Simulation summary

When La2Hf2O7 in Fd-3m, no. 227 (using the Lu2Hf2O7 cell parameters) is calculated with GGA-PBEsol, the static dielectric constant κ is 18.6. Experimentally, La2Hf2O7 (pyrochlore, Fd-3m) has a static permittivity of 22 (298 K, approximate, 25 nm epitaxial film on Si(001), high frequency, C-V accumulation capacitance).
When a-Si0.62Ge0.24B0.14O1.93 is calculated with r²SCAN (remark: a learned potential made the glass), the static relative permittivity εr is 4.279.